Simulation summary

Pb4CdSe2Te3 (space group R3m) | HSE06 | unit cell volume (hexagonal axes, Z = 3) 930.6 Å³
ScAl3N4 (space group P-43m) | LDA | volume of the conventional unit cell 88.95 Å³ | number of atoms in the cell 8
NbZr$_3$O$_8$ (space group P-4m2) | PBEsol | volume of the conventional unit cell (12 atoms) 130.7 Å³
Mn$_4$GaTl (space group Cmmm) | PBEsol | conventional cell volume 154.3 Å³ | number of formula units Z 2